DFT results

According to r2SCAN, CaNb2O6 (C2/m) has a calculated band gap of 4.2 eV.